[r²SCAN] Zr2CN (P4/mmm, No. 123): calculated band-gap energy = 0.00 eV
[r²SCAN+rVV10] Tl2PuO2Cl4 (C2/m, No. 12): calculated band-gap energy = 1.22 eV